| formula | symmetry | case | method | remark | result |
|---|---|---|---|---|---|
| La2SnO5 | Pbam | electrons | r2SCAN + SOC | - | thermopower S with 1e+18 carriers/cm³ at 300 K -386 uV/K; thermopower S with 1e+19 carriers/cm³ at 300 K -197 uV/K; thermopower S with 1e+20 carriers/cm³ at 300 K -62 uV/K |
| Bi$_{4}$In$_{2}$S$_{9}$ | P$\bar{3}$c1 | p-type conduction | r2SCAN + SOC | The undoped crystal's own electrons and holes change the coefficient by 10 μV/K or more up to 10¹⁸ per cm³ at 600 K and up to 10¹⁹ at 900 K, and the second set's often at heavier doping and lower temperature too. Those values hang on the gap, and on giving electrons and holes the same relaxation time. r2SCAN usually makes a gap too narrow. HSE06 gives these bands a gap of 0.86 eV | thermopower S with 1e+18 carriers/cm³ at 300 K 447 uV/K; thermopower S with 1e+19 carriers/cm³ at 300 K 255 uV/K; thermopower S with 1e+20 carriers/cm³ at 300 K 100 uV/K; thermopower S with 1e+21 carriers/cm³ at 300 K 20 uV/K |
| Ca$_{3}$Ti$_{2}$O$_{7}$ | I4/mmm | p-type conduction | HSE06 + SOC | - | thermopower S with 1e+18 carriers/cm³ at 300 K 610 uV/K; thermopower S with 1e+19 carriers/cm³ at 300 K 412 uV/K; thermopower S with 1e+20 carriers/cm³ at 300 K 217 uV/K; thermopower S with 1e+21 carriers/cm³ at 300 K 65 uV/K |
| Ca$_{2}$GeS$_{4}$ | Pnma | p-type conduction | HSE06 + SOC | - | thermopower S with 1e+18 carriers/cm³ at 300 K 626 uV/K; thermopower S with 1e+19 carriers/cm³ at 300 K 431 uV/K; thermopower S with 1e+20 carriers/cm³ at 300 K 251 uV/K; thermopower S with 1e+21 carriers/cm³ at 300 K 89 uV/K |